Computed values

r2SCANh run on CuMg14AlO16 (Pmmm) finished: magnetic moment = 0.00 μB per formula unit
r²SCAN run on Ta3Ni5P4 (Pm) finished: magnetic moment per formula unit = 0.00 μB